Simulation summary

## monoclinic Sc3SiSe2(131) slab (space group C2/c), terminated by Sc3SiSe2 over Sc3SiSe2
r2SCAN meta-GGA results
surface energy: 0.67 J/m2

## wurtzite-derived Mg2SbN3 (space group Cmc21)
r2SCAN meta-GGA results
rms displacement at 298 K (N, a): 0.072 Å
rms displacement at 298 K (N, b): 0.073 Å
rms displacement at 298 K (N, c): 0.076 Å

## tetragonal MgNiPd2 (space group P4/mmm)
DFT (PBEsol) results
lowest optical phonon at the zone centre (negative if imaginary): 52.81 cm⁻¹

## GeSe (space group Cmcm)
r²SCAN+rVV10 results
shear modulus: 18 GPa
Young's modulus: 46 GPa

## rhombohedral CdIn2GeO6 (space group R-3)
SCAN results
hole mass (harmonic mean over directions): 1.630 m_e

## orthorhombic BaYCuTe2S (space group Cmcm)
r²SCAN+rVV10 results
electron mass (along a): 0.27 m_e
electron mass (along b): 0.57 m_e
electron mass (along c): 0.74 m_e

## tetragonal Hf4RhCd (space group P4/mmm)
DFT (PBEsol) results
lowest optical phonon at the zone centre (negative if imaginary): 59.67 cm⁻¹
resistivity from phonons at 300 K (in the basal plane): 27.28 μΩ cm
resistivity from phonons at 300 K (along c): 73.35 μΩ cm
electron-phonon coupling constant λ: 0.407
electrons' mean free path at 300 K: 5.433 nm

## Cd2Hg2ZnSe5 (space group R3m), -1.2% biaxial strain in the (10-10) plane
r2SCAN meta-GGA results
lattice constant a: 4.310 Å
lattice constant c: 52.06 Å
density: 6.545 g/cm³
mean distance to the nearest neighbour: 2.588 Å
shortest distance from Hg to its first shell of neighbours: 2.640 Å
longest distance from Hg to its first shell of neighbours: 2.651 Å

## monoclinic YCo3O6 (space group C2/m)
r²SCAN+U results
energy above hull: 20 meV/atom
density: 5.57 g/cm³

## CrNi9Al2 (space group P4/mmm)
r2SCAN meta-GGA results
permittivity at 633 nm (ε1): -14
permittivity at 633 nm (ε2): 30

## ZrCuIn (space group F-43m)
r2SCAN meta-GGA results
density: 7.51 g/cm³
energy above competing phases: 6 meV/atom
cohesive energy: 4.33 eV/atom
states at Fermi level: 0.04 per eV per atom

## hexagonal Mg9Cu2Al3Si7 (space group P-6)
r2SCAN meta-GGA results
permittivity at 633 nm (ε1): 17
permittivity at 633 nm (ε2): 25

## Ac4NiAl3O12 (space group I4/mmm)
r²SCAN+U results
mean Bader charge (Ni): 1.47 e
mean Bader charge (Al): 2.59 e
mean Bader charge (Ac): 2.28 e
mean Bader charge (O): -1.53 e

## amorphous Nb2O5-La2O3 (molar ratio 61:39)
r²SCAN+rVV10 results
remark: a learned potential made the glass
density: 5.158 g/cm³
Young's modulus: 68.397 GPa
mean coordination of the cations: 6.297
mean bond length: 2.219 Å
formation energy: -3.236 eV/atom

## CaMg2N2 (space group P-3m1), holes
HSE06 + SOC results
highest power factor over relaxation time (300 K): 19 ×10¹⁰ W/(m K² s)
highest power factor over relaxation time (600 K): 51 ×10¹⁰ W/(m K² s)
highest power factor over relaxation time (900 K): 82 ×10¹⁰ W/(m K² s)

## orthorhombic Zr4Al11Ge (space group Pmmm)
r2SCAN meta-GGA results
electrons per atom (filled shells, Ge 4p): 2.8
band centre from the Fermi level (filled shells, Ge 4p): -4.07 eV

## trigonal NaLi2AcP2 (space group P-3m1), biaxially strained by -4.5% in the (0001) plane
DFT (PBEsol) results
remark: doubtful
static permittivity: 26.1

## monoclinic Sr2RhSn2 (space group C2/m)
r2SCAN meta-GGA results
shear modulus: 20.9 GPa
Young's modulus: 54.8 GPa
Poisson ratio: 0.31
density: 5.96 g/cm³
hydrostatic bulk modulus: 47.8 GPa
universal anisotropy index: 0.55

## anatase titanium dioxide (space group I41/amd), Ni interstitial
r²SCAN with HSE06 band edges results
unpaired electrons (charge +4): 2
unpaired electrons (charge +3): 1
unpaired electrons (charge +1): 1

## monoclinic Cs2KRbPt2C4 (space group Cm), biaxially strained by -1% in the (010) plane
HSE06 hybrid DFT results
lowest optical phonon at the zone centre (negative if imaginary): 28.48 cm⁻¹

## monoclinic YAl2BO6 (space group P21/c)
r²SCAN+U ΔSCF, scaled to measurement results
estimated energy of Ce³⁺'s lowest 4f-5d absorption: 3.86 eV

## monoclinic Au2InAlS2Se2 (space group C2), biaxially strained by -2% in the (010) plane
SevenNet-l3i5 (machine-learned potential) results
volume: 25.2 Å³/atom

## Sr2Fe3Sb(PO4)6 (space group R3)
r²SCAN+U results
volume: 12.7 Å³/atom

## cubic RhSbF6 (space group Fm-3m)
r2SCAN meta-GGA results
mean Bader charge (Rh): 1.68 e
mean Bader charge (Sb): 2.48 e
mean Bader charge (F): -0.69 e